Computed values

[r2SCAN with spin–orbit coupling] NdRh3C (No. 221) (remark: The undoped crystal's own electrons and holes change the coefficient by 10 μV/K or more up to 10²¹ per cm³ at 300 K, up to 10²¹ at 600 K and up to 10²¹ at 900 K, and the second set's often at heavier doping and lower temperature too. Those values, of which some even have their sign reversed, hang on the overlap, and on giving electrons and holes the same relaxation time. r2SCAN can close a real gap. In the DFT code and without spin-orbit coupling, HSE06 gives these bands no gap): intrinsic thermopower at 300 K with a scattering rate proportional to the density of states = 8 uV/K, intrinsic thermopower at 600 K with a scattering rate proportional to the density of states = 21 uV/K, intrinsic thermopower at 900 K with a scattering rate proportional to the density of states = 29 uV/K
[DFT-r2SCAN] Y(SeO4)Cl (No. 12): mean net atomic charge of Y from Bader analysis = 2.33 e, mean net atomic charge of Se from Bader analysis = 3.07 e, mean net atomic charge of Cl from Bader analysis = -0.73 e, mean net atomic charge of O from Bader analysis = -1.17 e
[r2SCAN with HSE06 band edges] Li2Pt(IO3)6 (No. 143), point defect O_i, in equilibrium with the phases into which the crystal would decompose: formation energy with the Fermi level at midgap = 1.60 eV
[r2SCAN+U] Tl2U3NpO12 (No. 166): E_hull = 65 meV atom⁻¹, density ρ = 7.12 g/cm^3
[PET-OMat-S (machine-learned potential)] Zn2Ga2Sn2Sb5As (No. 5): frequency of the lowest Γ-point optical mode (negative values denote imaginary frequencies) = 37.85 cm⁻¹
[DFT-r2SCAN] HfAu4Zn (No. 12): bulk modulus K = 148 GPa
[r2SCAN with HSE06 band edges] As2O5 (P212121), O vacancy, site 4a at 0.1 0.32 0.54: number of unpaired electrons per defect of charge +2 = 0.00, number of unpaired electrons per defect of charge +1 = 1, number of unpaired electrons per defect of charge 0 = 0.00, number of unpaired electrons per defect of charge -1 = 1, number of unpaired electrons per defect of charge -2 = 0.00
[DFT-r2SCAN] LaLuO3 (R-3c) (remark: has imaginary modes): min. phonon freq. (imag. as negative) = -106 cm⁻¹, maximum phonon wavenumber = 663 cm⁻¹
[r2SCAN+rVV10 with HSE06 band edges] K5AuP2 (No. 194), point defect S_P, in the growth that favours it most: formation energy with the Fermi level at midgap = 0.89 eV
[SevenNet-0 (machine-learned potential)] BaSrSn2Cl12 (No. 166): V/N = 37 A^3/atom
[DFT-r2SCAN] wurtzite ZnO (P63mc), Cl on O's site next to a vacancy of Zn: lowest calculated energy vs. the NN pair (charge -1, separation 3.23 Å) = 1.13 eV, lowest calculated energy vs. the NN pair (charge -1, separation 3.79 Å) = 1.15 eV, lowest calculated energy vs. the NN pair (charge -1, separation 4.57 Å) = 1.14 eV
[DFT-r2SCAN] ordered ZnSe0.5S0.5 (No. 156): Frohlich mass (hole) = 0.74 mₑ, electron Fröhlich mass = 0.17 mₑ